Simulation summary

Compound & Symmetry & Theory & Result \\
\hline
SnCa$_{15}$C$_{16}$N$_{32}$ & R3m, No. 160 & a learned potential, harmonic, on a structure that the potential relaxed and DFT didn't & edge ratio ν$_{high}$/ν$_{low}$ of the lowest-lying vibrational band gap predicted by an ML potential (1 for a gapless spectrum) 1.58; zero-point energy from a machine-learned potential 101.6 meV atom⁻¹; vibrational entropy at 298 K by a learned potential 1158 J/(mol K) \\
ZnAu$_3$Pd & P-1, No. 2 & r2SCAN & energy above the hull (EAH) 54 meV atom⁻¹; energy of cohesion 3.36 eV per atom; electronic density of states at the Fermi level N(E$_F$) 0.30 per eV per atom; unrenormalised electronic heat capacity coefficient 3.55 mJ/(mol K²); crystal density 15.58 g/cc; E$_{form}$ (SOC) -0.203 eV per atom \\
CoAu$_2$Nb & P4/mmm, No. 123 & PBEsol+DMFT & Sommerfeld constant 26.432 mJ/(mol K²) \\
Cr2Ni9As & P-1 & r2SCAN & energy above the hull (EAH) 85 meV atom⁻¹; energy of cohesion 4.31 eV per atom; electronic density of states at the Fermi level N(E$_F$) 1.08 per eV per atom; unrenormalised electronic heat capacity coefficient 30.6 mJ/(mol K²); crystal density 8.82 g/cc \\
IrRb$_2$F$_6$ & P-3m1, No. 164 & r2SCAN & constant-volume heat capacity at 50 K 71.1 J/(mol K); constant-volume heat capacity at 100 K 125.1 J/(mol K); constant-volume heat capacity at 200 K 175.5 J/(mol K); constant-volume heat capacity at 298 K 197.1 J/(mol K); constant-volume heat capacity at 600 K 216.9 J/(mol K); constant-volume heat capacity at 1000 K 221.4 J/(mol K) \\
CaTaF7 & P21/m & r2SCAN & S$_{vib}$(50 K) 19.8 J/(mol K); S$_{vib}$(100 K) 61.2 J/(mol K); S$_{vib}$(200 K) 144.0 J/(mol K); S$_{vib}$(298 K) 211.5 J/(mol K); S$_{vib}$(600 K) 351.9 J/(mol K); S$_{vib}$(1000 K) 462.6 J/(mol K) \\
ordered Sn$_{0.1}$Ge$_{0.5}$Si$_{0.4}$ & I-4, No. 82 & r²SCAN, harmonic & upper bound over lower bound of the lowest forbidden phonon frequency range (DFT-r2SCAN, 1 if there is none) 1.42; zero-point energy (r2SCAN) 44.6 meV atom⁻¹; r²SCAN-calculated S$_{vib}$ at 298 K 27.1 J/(mol K) \\
CuCoSb & P4/nmm, No. 129 & r2SCAN & energy above the hull (EAH) 126 meV atom⁻¹; energy of cohesion 3.66 eV per atom; electronic density of states at the Fermi level N(E$_F$) 0.35 per eV per atom; unrenormalised electronic heat capacity coefficient 2.46 mJ/(mol K²); crystal density 8.67 g/cc; E$_{form}$ (SOC) 0.066 eV per atom \\
Sr2In & P-62m & r2SCAN & energy above the hull (EAH) 28 meV atom⁻¹; energy of cohesion 2.40 eV per atom; electronic density of states at the Fermi level N(E$_F$) 0.47 per eV per atom; unrenormalised electronic heat capacity coefficient 3.30 mJ/(mol K²); crystal density 3.94 g/cc \\
δ-WN & - & PBEsol & coefficient of linear expansion at room temperature averaged over the three principal axes 8.090 10⁻⁶/K; basal-plane linear expansion coefficient α$_⊥$ at room temperature 5.490 10⁻⁶/K; linear expansion coefficient α$_{∥c}$ at room temperature 13.29 10⁻⁶/K; mode-averaged Grüneisen parameter at room temperature 2.855; C$_p$(300 K) 42.78 J/(mol K); entropy at 298.15 K 47.52 J/(mol K) \\
Ru$_4$NbZr$_3$ & Pmmm, No. 47 & r2SCAN & energy above the hull (EAH) 28 meV atom⁻¹; energy of cohesion 6.68 eV per atom; electronic density of states at the Fermi level N(E$_F$) 0.50 per eV per atom; unrenormalised electronic heat capacity coefficient 9.36 mJ/(mol K²); crystal density 9.48 g/cc \\
Sc3ZnAl & Cmcm & r2SCAN & energy above the hull (EAH) 41 meV atom⁻¹; energy of cohesion 3.78 eV per atom; electronic density of states at the Fermi level N(E$_F$) 0.61 per eV per atom; unrenormalised electronic heat capacity coefficient 7.15 mJ/(mol K²); crystal density 3.73 g/cc \\